First-principles data

formula  space group  functional  remark  result
C8H6N2S6  P2_1/c, monoclinic  PET-OMat-S+D3(BJ) (machine-learned potential)  doubtful: it relaxed to a cell whose proportions differ from the given one's by over 8%  unit cell volume (Z = 2) 570.1 Å³
FeNiSi  Pnma, orthorhombic  DFT-r2SCAN  -  volume of the conventional unit cell (12 atoms) 133.3 Å³
ZrIBr2  C2/m, monoclinic  HSEsol  -  cell volume 534.2 Å³; number of atoms in the cell 16
Sr2CoIr2  Immm, orthorhombic  DFT-r2SCAN  -  conventional cell volume (10 atoms) 221.6 Å³; volume per atom 22.16 Å³
K2VCrF8  P2/c  PBE+U  -  unit cell volume (Z = 2) 365.5 Å³
InAl3As4  Pmm2, orthorhombic  DFT-PBEsol  -  unit cell volume 192.8 Å³; number of formula units Z 1
In3Ga4P6As  R3m, rhombohedral  DFT-PBEsol  -  volume of the conventional unit cell (hexagonal axes, 42 atoms) 953.3 Å³; volume per atom 22.70 Å³
Sn4GeTe5  R-3m, rhombohedral  PET-MAD-S 1.6 (machine-learned potential)  -  volume of the unit cell (hexagonal axes) 939.8 Å³; number of formula units Z 3
LiMgPtBi  F-43m  MACE-MPA-0 (machine-learned potential)  -  cell volume 304.3 Å³; number of atoms in the cell 16
Sc4In3GaN8  Pm, monoclinic  MACE-MPA-0 (machine-learned potential)  -  volume of the unit cell 189.8 Å³; number of formula units Z 1
K2MgGeO4  I-4, tetragonal  SevenNet-l3i5 (machine-learned potential)  -  volume of the conventional unit cell 258.7 Å³; number of formula units Z 2; volume per atom 16.17 Å³
Ti2WC2  R3m, rhombohedral  DFT-r2SCAN  -  volume of the conventional unit cell (hexagonal axes) 173.9 Å³; number of formula units Z 3